compound & symmetry & system & functional & result & expt. \\
\hline
Bi2CaO6 & P-31m & temperature: 300 & HSE06 & lattice contribution to the thermal conductivity at 300 K, maximum over all directions (Boltzmann transport, HSE06) 8.04 W/m-K; Tr(κ_L)/3 of the isotope-pure crystal at 300 K from the phonon Boltzmann equation with HSE06 6.52 W/m-K; HSE06-BTE ratio of four-phonon to total scattering for heat-conducting modes at T = 300 K 4.6 %; phonon mean-free-path at a normalised accumulated thermal conductivity of 0.5 at 300 K (Peierls–Boltzmann equation, HSE06) 34.6 nm; a-axis lattice thermal conductivity at 300 K (BTE, HSE06) 8.04 W/m-K; lattice thermal conductivity along the b axis at 300 K from the Boltzmann transport equation with HSE06 8.04 W/m-K & - \\
Ga3O3N & R-3m & - & HSE06 & lattice contribution to the thermal conductivity at 300 K, maximum over all directions (Boltzmann transport, HSE06) 14.77 W/m-K & - \\
ilmenite NaSbO3 & R-3 & - & HSE06 & lattice contribution to the thermal conductivity at 300 K, maximum over all directions (Boltzmann transport, HSE06) 12.29 W/m-K & - \\
boron nitride (BN) & F-43m & temperature: 300 & HSE06 & lattice contribution to the thermal conductivity at 300 K, maximum over all directions (Boltzmann transport, HSE06) 971.23 W/m-K; Tr(κ_L)/3 of the isotope-pure crystal at 300 K from the phonon Boltzmann equation with HSE06 2141.72 W/m-K; HSE06-BTE ratio of four-phonon to total scattering for heat-conducting modes at T = 300 K 0.5 %; phonon mean-free-path at a normalised accumulated thermal conductivity of 0.5 at 300 K (Peierls–Boltzmann equation, HSE06) 383.4 nm; a-axis lattice thermal conductivity at 300 K (BTE, HSE06) 971.23 W/m-K; lattice thermal conductivity along the b axis at 300 K from the Boltzmann transport equation with HSE06 971.23 W/m-K & thermal conductivity = 740 W/(m K) (cubic, 296 K) \\
Cd5OS4 & I-4m2 & temperature: 300 & HSE06 & lattice contribution to the thermal conductivity at 300 K, maximum over all directions (Boltzmann transport, HSE06) 8.73 W/m-K; Tr(κ_L)/3 of the isotope-pure crystal at 300 K from the phonon Boltzmann equation with HSE06 8.11 W/m-K; HSE06-BTE ratio of four-phonon to total scattering for heat-conducting modes at T = 300 K 24.5 %; phonon mean-free-path at a normalised accumulated thermal conductivity of 0.5 at 300 K (Peierls–Boltzmann equation, HSE06) 94.9 nm; a-axis lattice thermal conductivity at 300 K (BTE, HSE06) 8.73 W/m-K; lattice thermal conductivity along the b axis at 300 K from the Boltzmann transport equation with HSE06 8.73 W/m-K & - \\